{"formula": "tetragonal Fe₅SiB₂", "sg": "I4/mcm, #140", "xc": "DFT (r2SCAN)", "volume of the conventional unit cell (Z = 4) [Å³]": 315.8}
{"formula": "K2NaTlP2", "sg": "Ibam", "xc": "r2SCAN+rVV10", "cell volume (Z = 4) [Å³]": 660.7, "volume per atom [Å³]": 27.53}
{"formula": "LiZnBe5BO8", "sg": "P-42m", "xc": "DFT (r2SCAN)", "unit cell volume [Å³]": 118.7, "number of atoms in the cell": 16, "volume per atom [Å³]": 7.420}
{"formula": "tetragonal Al₅P₄As", "sg": "I-4, #82", "xc": "PBE+D3(BJ)", "cell volume [Å³]": 414.2, "number of formula units Z": 2}
{"formula": "tetragonal Bi₅Cu₄Y₂", "sg": "I4/mmm, #139", "xc": "hybrid DFT (HSE06)", "unit-cell volume (22 atoms) [Å³]": 514.8}
{"formula": "ScCo3B2", "sg": "P6/mmm", "xc": "r2SCAN+rVV10", "unit cell volume [Å³]": 59.75, "number of atoms in the cell": 6, "volume per atom [Å³]": 9.959}
{"formula": "orthorhombic Au₅Si", "sg": "Amm2, #38", "xc": "DFT-PBEsol", "unit-cell volume [Å³]": 200.5, "number of atoms in the cell": 12}
{"formula": "tetragonal PbRbCl₃", "sg": "I4/mcm, #140", "xc": "MACE-MPA-0 (machine-learned potential)", "unit-cell volume [Å³]": 710.6, "number of atoms in the cell": 20}
{"formula": "Tl4RhRu3O14", "sg": "R-3m", "xc": "DFT (r2SCAN)", "cell volume V (hexagonal axes, 66 atoms) [Å³]": 797.3}
{"formula": "tetragonal CuBa₂F₆", "sg": "I4/mmm, #139", "xc": "DFT (LDA)", "remark": "doubtful", "cell volume V (18 atoms) [Å³]": 245.5, "volume per atom [Å³]": 13.64}
{"formula": "monoclinic AlTi₄Sb", "sg": "C2/m, #12", "xc": "r2SCAN+SOC", "conventional cell volume [Å³]": 207.8, "number of formula units Z": 2, "volume per atom [Å³]": 17.32}
{"formula": "tetragonal SnGe", "sg": "I-4m2, #119", "xc": "GFN1-xTB (tight binding)", "cell volume V [Å³]": 80.05, "number of formula units Z": 2}